| crystal | functional | remark | work of separation [J m-2] |
|---|---|---|---|
| bilayer GaSiTe | r2SCAN+rVV10 | this method failed a lab check: work of separation | 0.26 |